{"formula": "RuCoZrSc", "sg": "P4mm", "xc": "r²SCAN", "interband ε2 (0.5 eV)": 22, "interband ε2 (0.75 eV)": 26, "interband ε2 (1 eV)": 24, "interband ε2 (1.25 eV)": 25, "interband ε2 (1.5 eV)": 24, "interband ε2 (2 eV)": 18}